Computed values

orthorhombic ZrTaNb3 in Cmcm by r²SCAN → width of hyperbolic range 0.00 eV, mean interband ε2 from 800 to 2500 nm 34
Ti8C4O3 in C2/m by r²SCAN → width of hyperbolic range 0.00 eV, mean interband ε2 from 800 to 2500 nm 37
tetragonal Rh8Zn in I4/mmm by r²SCAN → width of hyperbolic range 0.00 eV, mean interband ε2 from 800 to 2500 nm 98
orthorhombic Y2NiSe in Cmcm by r²SCAN → width of hyperbolic range 0.00 eV, mean interband ε2 from 800 to 2500 nm 26
ZrPdZn2 in P21/m by r²SCAN → width of hyperbolic range 0.00 eV, mean interband ε2 from 800 to 2500 nm 39
BaIn6 in Cmcm by r²SCAN → width of hyperbolic range 0.00 eV, mean interband ε2 from 800 to 2500 nm 48
Mg8Rh2Pt in C2/m by r²SCAN → width of hyperbolic range 0.00 eV, mean interband ε2 from 800 to 2500 nm 38
rhombohedral LaCu2Si in R-3m by r²SCAN → width of hyperbolic range 0.00 eV, mean interband ε2 from 800 to 2500 nm 28